DFT results

Compound & Space group & Functional & Remark & Result \\
\hline
Ti3Mo2Ga3H & P63/mcm & DFT-r2SCAN & - & cell volume V (18 atoms) 255.4 Å³ \\
Ag$_{2}$CuGeSe$_{4}$ & #82 & SevenNet-l3i5 (machine-learned potential) & - & cell volume V 400.0 Å³; number of formula units Z 2; volume per atom 25.00 Å³ \\
CaAg4Au & R3m & DFT-r2SCAN & - & cell volume V (hexagonal axes) 357.2 Å³; number of atoms in the cell 18; volume per atom 19.84 Å³ \\
PtTe2 & P-3m1 & r²SCAN+D3(BJ) & - & cell volume V 74.42 Å³; number of formula units Z 1 \\
Cs2PdSb2 & Cmcm & r²SCAN+rVV10 & - & cell volume V 768.2 Å³; number of formula units Z 4 \\
Hf$_{3}$TaN & #221 & DFT-PBEsol & - & cell volume V (5 atoms) 85.16 Å³ \\
Co2P & Pnma & DFT-PBEsol & - & cell volume V 122.6 Å³; number of formula units Z 4 \\
shandite-type Ni$_{3}$In$_{2}$S$_{2}$ & - & DFT-PBE & - & cell volume V (hexagonal axes) 352.2 Å³; number of atoms in the cell 21 \\
KB3O5 & Cc & DFT-PBE & - & cell volume V (36 atoms) 517.3 Å³ \\
Sn(NH2)I & Immm & optB86b-vdW & - & cell volume V 448.4 Å³; number of formula units Z 4 \\
Au2Al2C3 & R3m & DFT-PBEsol & - & cell volume V (hexagonal axes) 276.6 Å³; number of atoms in the cell 21 \\
TmSbO4 & P-1 & DFT-r2SCAN & - & cell volume V (24 atoms) 290.9 Å³ \\
CrMoO$_{3}$ & #167 & DFT-PBEsol & doubtful & cell volume V (hexagonal axes, Z = 6) 327.3 Å³ \\
Cu4Zr2Te5S & Cm & DFT-PBEsol & - & cell volume V (24 atoms) 559.5 Å³ \\
AgHf$_{4}$N$_{3}$ & #166 & DFT-r2SCAN & - & cell volume V (hexagonal axes, 24 atoms) 331.4 Å³; volume per atom 13.81 Å³ \\
LaIr & #166 & DFT-HSE06 & - & cell volume V (hexagonal axes, 12 atoms) 369.1 Å³ \\
Na$_{2}$AlScTe$_{4}$ & #10 & DFT-PBEsol & - & cell volume V 219.8 Å³; number of atoms in the cell 8 \\
BaLaHOF$_{2}$ & #11 & r²SCAN+rVV10 & - & cell volume V 195.1 Å³; number of atoms in the cell 12 \\
Fe$_{2}$Ni$_{3}$ & #12 & EAM (force field) & - & cell volume V 106.0 Å³; number of formula units Z 2 \\
zinc-blende GaSb & #216 & DFT-PBEsol & - & cell volume V (8 atoms) 235.6 Å³; volume per atom 29.45 Å³ \\
YSc$_{2}$Ga$_{2}$N$_{5}$ & #107 & vdW-DF-C09 & - & cell volume V (Z = 2) 231.5 Å³; volume per atom 11.57 Å³ \\
MgHgCd & #99 & DFT-r2SCAN & - & cell volume V 126.7 Å³; number of atoms in the cell 6 \\
VZnGa2 & I-4m2 & DFT-PBEsol & - & cell volume V 112.3 Å³; number of formula units Z 2 \\
In3S & Imm2 & PET-OMAD-S (machine-learned potential) & - & cell volume V 201.0 Å³; number of atoms in the cell 8 \\